Computed values

## Sc₂Fe₃Ir in P6₃/mmc, no. 194
r2SCAN meta-GGA results
interband imaginary permittivity ε″ at 0.5 eV: 50
interband imaginary permittivity ε″ at 0.75 eV: 70
interband imaginary permittivity ε″ at 1 eV: 45
interband imaginary permittivity ε″ at 1.25 eV: 43
interband imaginary permittivity ε″ at 1.5 eV: 37
interband imaginary permittivity ε″ at 2 eV: 18

## SrVO₃ in P2₁/m, no. 11, T = 300 K
r²SCAN+U results
phonon frequency at 50% of cumulative κ_lat (grain size 100 nm): 79 1/cm
phonon frequency at 90% of cumulative κ_lat (grain size 100 nm): 369 1/cm

## Ru(0001) on ZrO2(001) (baddeleyite structure)
r²SCAN+rVV10 with HSE06 band edges results
Ec − EF at the interface: 1.55 eV

## Fe₃Co₈Ga₅ in R-3m, no. 166
r2SCAN meta-GGA results
largest sphere-integrated spin magnetic moment: 3.00 Bohr magnetons